Within r2SCAN meta-GGA, CoPd6Zn (P4/mmm) is found to have a ⟨q_Bader⟩(Co) of 0.60 e, a ⟨q_Bader⟩(Pd) of -0.19 e and a ⟨q_Bader⟩(Zn) of 0.56 e. Within PET-OMat-S (machine-learned potential), Hf₄MoWSi₄ (hafnium molybdenum tungsten silicide) (P4/m, no. 83) is found to have a mean atomic volume of 16.7 A^3/atom. Within HSE06 hybrid DFT, ScIn3AlN5 (R3m) (+2% uniaxial strain along [1-100]) is found to have a minimum optical phonon frequency ω_min at the Γ point (imaginary modes negative) of 56.87 cm^-1. AgBaCeSSe₂ (Cmcm, no. 63) was studied in r2SCAN+rVV10 shifted to the HSE06 gap, where its refractive index extrapolated to infinite wavelength equals 2.36, its electronic contribution to the dielectric constant equals 5.57, its n(589 nm) equals 2.46, its Δn(λ → ∞) equals 0.051, its refractive-index anisotropy at 589 nm equals 0.061 and its direct absorption onset at α = 1 μm⁻¹ equals 2.62 eV. a Ta₂AlC/InAlAs₂(001) stack was studied in r2SCAN with HSE06 band edges (remark: this method failed its lab check), where its Φ_Bn equals 0.62 eV and its Φ_Bp equals 0.74 eV. Nb2CTeS (P3m1) was studied in HSE06 hybrid DFT, where its calculated band gap equals 0.00 eV. Within HSE06 + spin-orbit coupling, negative charge carriers (e⁻) in NbO₈Rb₃ (I4̄2m, no. 121) is found to have a S at carrier concentration 1e+18 cm⁻³ and T = 900 K of -726 uV/K, a S at carrier concentration 1e+19 cm⁻³ and T = 900 K of -527 uV/K, a S at carrier concentration 1e+20 cm⁻³ and T = 900 K of -329 uV/K and a S at carrier concentration 1e+21 cm⁻³ and T = 900 K of -133 uV/K. intermetallic LaGaBi₂ (P4/mmm, no. 123) was studied in r2SCAN+rVV10, where its DOS at the Fermi level equals 0.56 per eV per atom. Ba₂BiIrO₆ (barium bismuth iridium oxide) (Fm3̄m, no. 225) was studied in r2SCAN meta-GGA, where its E_form equals -1.90 eV/atom. Within r2SCAN meta-GGA, Mg3ZnO4 (Pm-3m) is found to have a mass density of 4.48 g/cm3, a formation energy with respect to competing phases of 23 meV atom⁻¹ and a cohesive energy E_c of 4.86 eV/atom. antiperovskite NPSr₃ (Pm3̄m, no. 221) was studied in r2SCAN + spin-orbit coupling (remark: The undoped crystal's own electrons and holes change the coefficient by 10 μV/K or more up to 10¹⁸ per cm³ at 900 K, and the second set's often at heavier doping and lower temperature too. Those values hang on the gap, and on giving electrons and holes the same relaxation time. r2SCAN usually makes a gap too narrow. HSE06 gives these bands a gap of 1.29 eV), where its Seebeck coefficient at zero doping and T = 600 K equals -139 uV/K and its Seebeck coefficient at zero doping and T = 900 K equals -108 uV/K. Within r2SCAN meta-GGA, a neutral missing Ta atom in orthorhombic LaO₄Ta (in the tantalum-rich limit) is found to have an unrelaxed defect formation energy of 19.89 eV and a change in net magnetisation of 1 μB.